Simulation summary

PET-MAD-S 1.6 (machine-learned potential) predicts that stannite-type SnCdCu$_{2}$Te$_{4}$ (under uniaxial strain of +1.5% in the [100] direction) has a lowest optical phonon at the zone centre (negative if imaginary) of 44.75 cm⁻¹.

r2SCAN predicts that RuBi$_{2}$AgO$_{6}$ (space group No. 146) (at T = 300 K) has a lattice thermal conductivity (a) of 1.2 W/(m K), a lattice thermal conductivity (b) of 1.2 W/(m K) and a lattice thermal conductivity (c) of 1.2 W/(m K).

r²SCAN+rVV10 gives NaLuCl4 (space group Pbcn) a rms displacement at 298 K (Cl, a) of 0.164 Å, a rms displacement at 298 K (Cl, b) of 0.156 Å and a rms displacement at 298 K (Cl, c) of 0.158 Å.

r²SCAN+rVV10 predicts that Zr$_{3}$Se$_{2}$ (space group No. 139) has a mean Bader basin volume (Zr) of 18.8 Å³ and a mean Bader basin volume (Se) of 25.9 Å³.

r2SCAN predicts that Pt$_{2}$Mg$_{4}$La (space group No. 136) has a mean Bader basin volume (La) of 23.8 Å³, a mean Bader basin volume (Mg) of 7.3 Å³ and a mean Bader basin volume (Pt) of 46.7 Å³.

PBEsol predicts that Cu2HgPbS4 (space group I-42m) (at 1 GPa) (remark: without LO-TO splitting) has a top optical phonon of 299 cm-1.

r²SCAN with HSE06 band edges gives Co on Cd's site in Cd2OSe (space group I-42d) a unpaired electrons (charge +1) of 4 and a unpaired electrons (charge 0) of 3.

r2SCAN predicts that ordered NaGa$_{0.5}$Al$_{0.5}$S$_{2}$ (space group No. 82) has an electron density of states mass of 0.33 m_e, an effective density of conduction states at 300 K of 4.7e+18 per cm³, a distance to the next conduction band of 0.66 eV, a hole mass of 1.0 m_e, a hole density of states mass of 1.0 m_e and an effective density of valence states at 300 K of 2.6e+19 per cm³.

r2SCAN gives AlNiCoSc$_{2}$ (space group No. 44) an elastic constant (C11) of 198 GPa, an elastic constant (C12) of 98.8 GPa, an elastic constant (C13) of 85.5 GPa, an elastic constant (C22) of 169 GPa, an elastic constant (C23) of 63.6 GPa and an elastic constant (C33) of 233 GPa.

HSE06 predicts that CrK$_{2}$H$_{2}$F$_{8}$ (space group No. 14) has a sizes of the largest moments within atomic spheres (Cr) of 1.63 μB.

r²SCAN+U predicts that NaTiSi2O6 (space group P-1) (at 300 K) has a lattice thermal conductivity within one 100 nm grain (a) of 6.4 W/(m K), a lattice thermal conductivity within one 100 nm grain (b) of 3.5 W/(m K) and a lattice thermal conductivity within one 100 nm grain (c) of 3.4 W/(m K).

r2SCAN predicts that ordered FrAu$_{3}$Se$_{1.5}$S$_{0.5}$ (space group No. 8) has an energy of formation of -0.53 eV/atom.

r2SCAN gives GaTa$_{6}$C$_{4}$ (space group No. 63) a shear modulus of 147 GPa and a Young's modulus of 371 GPa.

PET-OMat-S (machine-learned potential) gives Ni$_{3}$CoLa$_{4}$Ca$_{2}$ (space group No. 8) (-1% equibiaxial strain in (001)) a volume of 26.3 Å³/atom.

r2SCAN gives Pd$_{8}$Mn$_{2}$Ta (space group No. 12) a resistivity times mean free path along worst axis of 31.4 ×10⁻¹⁶ Ω m².

PBEsol predicts that neutral selenium on the titanium site (SeTi) (3-fold site) in Ti$_{5}$B$_{2}$Se (space group No. 140) (supercell size: 32 atoms) has a density of states within about 0.4 eV of the Fermi level of 0.849 states/eV per atom.